DFT results

formula, symmetry, system, method, result, measured
SmBiPo, P4/nmm, -, r2SCAN+rVV10, density ρ 9.92 g cm⁻³; decomposition energy (negative if stable) 333 meV/atom; density of states at the Fermi level 0.51 per eV per atom, -
potassium hypomanganate, I-42m, -, r2SCAN+U, density ρ 2.69 g cm⁻³, K3MnO4 (phase not stated): density = 2.78 g/cm³
MgCuAs, Pmmn, -, r2SCAN, density ρ 5.23 g cm⁻³; decomposition energy (negative if stable) 125 meV/atom; atomisation energy per atom 3.15 eV atom⁻¹; density of states at the Fermi level 0.42 per eV per atom, -
ordered Sc0.5In0.5N, P-4m2, [001] axis strained uniaxially by -1.2%, PBEsol, cell volume per atom 15 Å³/atom, -
1T-ZrTe2, P-3m1, -, HSE06, theoretical energy gap 0.0 eV, -
SrAu2GeSe4, I222, -, r2SCAN+rVV10, density ρ 6.84 g cm⁻³; atomisation energy per atom 3.76 eV atom⁻¹, -
MgNi3B2, P6422, -, r2SCAN, density ρ 6.26 g cm⁻³; decomposition energy (negative if stable) -118 meV/atom; atomisation energy per atom 5.07 eV atom⁻¹; density of states at the Fermi level 0.21 per eV per atom, -
CoCuAl6Te2, P4mm, -, r2SCAN+rVV10, total magnetic moment per atom 0.0 μ_B/atom, -
RaPdO2, Cmcm, temperature: 300, Boltzmann equation in r2SCAN, orientation-averaged phonon thermal conductivity at 300 K from r²SCAN Boltzmann transport calculations 6.36 W/m·K, -
CaFe2AsN, Cmcm, -, r2SCAN, cell volume per atom 14 Å³/atom, -
ordered Mg0.2Hg0.8S, I-4m2, fixed CdHg4S5 cell, B3LYP, theoretical smallest direct gap 1.182 eV, -
half-Heusler TiNiSn, F-43m, -, r2SCAN, density ρ 7.27 g cm⁻³; decomposition energy (negative if stable) -144 meV/atom; atomisation energy per atom 4.78 eV atom⁻¹, "density = 7.14 g/cm³ (AgAsMg type, powder, X-ray density)"